Experimental results

| formula | Sommerfeld coefficient [mJ/(mol K²)], measured |
|---|---|
| C8Rb | 5.814 |